r2SCAN+rVV10 gives TaV2S6 (P-1) an E_hull of 13 meV/atom, a cohesive energy Ec of 5.19 eV/atom, a D(EF) of 0.14 per eV per atom, a bare electronic specific heat coefficient γ of 2.97 mJ/(mol K²), a crystallographic density Dx of 4.53 g/cm3 and a formation energy E_f calculated with spin–orbit coupling (SOC) of -1.116 eV/atom. r²SCAN predicts that TiRuSn (Pnma) has an E_hull of 153 meV/atom, a cohesive energy Ec of 5.15 eV/atom, a D(EF) of 0.43 per eV per atom, a bare electronic specific heat coefficient γ of 3.00 mJ/(mol K²), a crystallographic density Dx of 8.87 g/cm3 and a formation energy E_f calculated with spin–orbit coupling (SOC) of -0.405 eV/atom. PBEsol+DMFT predicts that ScNiGe (P6_3mc) has a γ of 8.505 mJ/(mol K²). r2SCAN+rVV10 gives amorphous W13.2Pb11.8Te7.9O67.1 (remark: a learned potential made the glass) a S_vib at T = 300 K of 3.16 k_B per atom and an energy of zero-point motion of 63.0 meV/atom. PBEsol+DMFT predicts that Ta2Pd (P4/nmm) has a γ of 6.048 mJ/(mol K²). r2SCAN+rVV10 gives Am2Bi (I4/mmm) an E_hull of 0.0 meV/atom, a cohesive energy Ec of 3.37 eV/atom, a D(EF) of 0.55 per eV per atom, a bare electronic specific heat coefficient γ of 3.87 mJ/(mol K²), a crystallographic density Dx of 11.96 g/cm3 and a formation energy E_f calculated with spin–orbit coupling (SOC) of -0.716 eV/atom. r²SCAN predicts that Y5In2Ge2 (Cmce) has an E_hull of 78 meV/atom, a cohesive energy Ec of 4.44 eV/atom, a D(EF) of 0.66 per eV per atom, a bare electronic specific heat coefficient γ of 13.95 mJ/(mol K²) and a crystallographic density Dx of 5.67 g/cm3. r2SCAN+rVV10 gives amorphous Hf78Y22 oxynitride with 33% N (remark: a learned potential made the glass) a S_vib at T = 300 K of 2.53 k_B per atom and an energy of zero-point motion of 65.7 meV/atom.